Calculated properties

| crystal | space group | system | theory | result |
|---|---|---|---|---|
| InNi₂Tb₂ | P4/mbm | - | DFT-r2SCAN | density of states at the Fermi level 0.59 per eV per atom |
| Br₆CeLiRb | P3̄1c | - | r2SCAN+rVV10 shifted to the HSE06 gap | refractive index extrapolated to infinite wavelength 1.84; electronic dielectric constant 3.38; refractive index at 589 nm 1.96; double refraction at long wavelengths 0.033; birefringence Δn at 589 nm 0.053; photon energy at which the direct absorption coefficient reaches 1 μm⁻¹ 2.83 eV |
| LaY2ScSe4 | P2/m | - | DFT-r2SCAN | NN Y–Se separation 2.82 angstrom; NN Sc–Se separation 2.84 angstrom; NN La–Se separation 2.96 angstrom |
| BeN₄P₂ | I4̄2d | temperature: 300, grain: 20 | DFT-r2SCAN | lattice contribution to the thermal conductivity at 300 K, maximized over direction (Boltzmann equation, r2SCAN functional) 153.11 W/m·K; direction-averaged phonon thermal conductivity of the isotopically pure crystal at 300 K from the Boltzmann transport equation with r2SCAN 151.33 W/m·K; four-phonon (4ph) share of scattering among the phonons responsible for heat transport at 300 K from the Peierls–Boltzmann equation in r2SCAN 1.2 %; mean free path above which phonons carry half of the heat at 300 K (Boltzmann transport, r²SCAN) 224.0 nm; a-axis lattice thermal conductivity at 300 K (r2SCAN, phonon BTE) 149.94 W/m·K; phonon thermal conductivity along b at 300 K from r²SCAN Boltzmann transport calculations 149.94 W/m·K |